Calculated properties

O6 Pb2 Ti1 Zr1 (P4/mmm)
functional: r²SCAN
cell volume V: 132.7 Å³
number of atoms in the cell: 10

HfNb2AlC4 (Pmmm)
functional: GGA-PBEsol
cell volume V (Z = 1): 87.80 Å³

Ce1 F8 Li2 Y1 (I-4)
functional: r2SCAN+U
cell volume V (Z = 2): 303.8 Å³
volume per atom: 12.66 Å³

Br8 Er1 Rb5 (C2/m)
functional: r2SCAN+rVV10
cell volume V (Z = 2): 1135 Å³

La1 Pd1 Si3 (I4mm)
functional: r²SCAN
cell volume V (10 atoms): 183.8 Å³

Ge2 Hf1 Ta2 Ti1 (P4mm)
functional: r2SCAN+SOC
cell volume V: 105.9 Å³
number of formula units Z: 1

Ag1 Pd3 (I4/mmm)
functional: GGA-PBEsol
cell volume V (Z = 2): 120.2 Å³

Nowotny–Juza LiZnN
functional: r²SCAN
cell volume V (12 atoms): 115.1 Å³
volume per atom: 9.590 Å³